r²SCAN gives VNiSi (Pnma) a unit cell volume (Z = 4) of 146.3 Å³ and a volume per atom of 12.19 Å³.
r²SCAN gives YV4P2 (P42/mnm) a unit cell volume (Z = 2) of 208.6 Å³ and a volume per atom of 14.90 Å³.
PET-OMat-S (machine-learned potential) gives BaCo2AsPO8 (R3) a conventional cell volume (hexagonal axes) of 515.8 Å³ and a number of formula units Z of 3.
HSE gives Ba2Cu2ThSe5 (C2/m) a cell volume of 540.0 Å³ and a number of atoms in the cell of 20.
GGA-PBEsol predicts that CdYCu (P-62m) has a unit cell volume of 180.1 Å³ and a number of atoms in the cell of 9.
r²SCAN predicts that Cu5Ge (C2/m) has a unit cell volume (12 atoms) of 144.4 Å³.
GGA-PBEsol predicts that AgAlS2 (Pna21) has a cell volume V (Z = 4) of 331.7 Å³ and a volume per atom of 20.73 Å³.
LDA predicts that Ga2AlP2Sb (I-4m2) has a unit-cell volume (Z = 2) of 268.6 Å³.
PET-OMAD-S (machine-learned potential) gives cubic Laves phase LaAl2 a volume of the unit cell of 517.2 Å³ and a number of formula units Z of 8.
SevenNet-0 (machine-learned potential) predicts that SrPt3Ag2 (P6/mmm) has a unit-cell volume of 118.8 Å³, a number of formula units Z of 1 and a volume per atom of 19.80 Å³.
mBEEF gives Ba2PbTe3 (P-3m1) a volume of the unit cell (Z = 1) of 247.8 Å³.
GGA-PBE predicts that MnBi (P63/mmc) has a unit cell volume (Z = 2) of 91.93 Å³.
PET-OMAD-S (machine-learned potential) predicts that SnHfS3 (Pnma) has a unit cell volume of 457.8 Å³ and a number of formula units Z of 4.
SCAN gives MgZrTe2 (P63/mmc) a unit cell volume of 201.1 Å³, a number of atoms in the cell of 8 and a volume per atom of 25.14 Å³.
PET-OMat-S (machine-learned potential) gives LaPd2Al3 (P6/mmm) a unit-cell volume of 112.7 Å³, a number of formula units Z of 1 and a volume per atom of 18.78 Å³.
PET-OMat-S (machine-learned potential) gives TiTaVC2 (C2) a conventional cell volume (Z = 2) of 120.8 Å³.
HSE gives Ca2InGaN2 (P4mm) a unit-cell volume of 102.7 Å³, a number of atoms in the cell of 6 and a volume per atom of 17.12 Å³.
HSE gives FePt4Ni4 (I4/mmm) (remark: doubtful) a unit-cell volume (Z = 2) of 239.6 Å³ and a volume per atom of 13.31 Å³.
GGA-PBEsol predicts that CsCd2BO3Cl2 (R32) has a unit cell volume (hexagonal axes) of 713.6 Å³ and a number of atoms in the cell of 27.
r2SCAN+rVV10 gives Hg3Rh2S6 (C2/m) a volume of the conventional unit cell (22 atoms) of 463.3 Å³.
SCAN predicts that B2 AlRh has a conventional cell volume of 25.99 Å³ and a number of atoms in the cell of 2.
HSE gives Li5AgH4At2 (C222) a conventional cell volume of 377.3 Å³ and a number of formula units Z of 2.
r²SCAN predicts that Ba2CoWO6 (Fm-3m) has a unit cell volume (40 atoms) of 529.4 Å³ and a volume per atom of 13.23 Å³.
r²SCAN predicts that CsMnVF6 (P312) has a volume of the unit cell of 168.2 Å³ and a number of atoms in the cell of 9.
GGA-PBEsol predicts that ScCr2Ge2 (I4/mmm) has a cell volume of 155.6 Å³ and a number of atoms in the cell of 10.
r²SCAN predicts that AgZnAlO3 (R3m) has a unit cell volume (hexagonal axes, Z = 3) of 203.4 Å³.
optB88-vdW gives 3C-SiC a unit cell volume (8 atoms) of 85.97 Å³.
r²SCAN gives Mn5Fe3 (Cmmm) a cell volume of 202.6 Å³ and a number of formula units Z of 2.
r2SCAN+U predicts that Ba2Cu2FeO6 (R-3m) has a cell volume V (hexagonal axes) of 465.0 Å³ and a number of formula units Z of 3.
PET-OMat-S (machine-learned potential) predicts that SrCoNO2 (P4/mmm) has a unit-cell volume of 58.28 Å³ and a number of formula units Z of 1.
GGA-PBE gives cubic CaTiO3 (Pm-3m) a unit cell volume (Z = 1) of 58.67 Å³.
HSE predicts that Pt2CuAl3 (P4/mmm) has a conventional cell volume (6 atoms) of 84.34 Å³.